crystal	space group	method	result
HgCu2GeSTe2Se	No. 8	PBEsol	cell volume V 390.5 Å³; number of formula units Z 2; volume per atom 24.41 Å³
NbZrHf2O8	No. 25	PBEsol	cell volume V 129.1 Å³; number of formula units Z 1